First-principles data

| crystal | space group | case | method | result |
|---|---|---|---|---|
| (102)-oriented La2BaS4 surface | No. 62 | outermost layer BaS, subsurface Ba | r2SCAN+rVV10 | energy of occupied surface states above the valence band maximum 0.27 eV; average surface stress (fxx + fyy)/2 (positive in tension) 0.3 N/m |
| RuMg3O6 | No. 148 | at 300 K | r2SCAN | median free path ℓ of the phonons that carry heat 20 nm; median group velocity vg of the heat carriers 3.7 km/s; median heat-carrier lifetime 4.7 ps |
| MoBaKF6 | No. 163 | - | r2SCAN+U | E_form -3.31 eV/atom |
| Cs3IBr2 | No. 164 | - | r2SCAN+rVV10 | first-neighbor distance r(Cs–Br) 3.62 Å; first-neighbor distance r(Cs–I) 3.81 Å |